{"compound": "CrB-type calcium monosilicide", "system": "(010) surface", "method": "r2SCAN", "N2 adsorption energy ΔE_ads in the molecular state from r2SCAN [eV]": -0.34}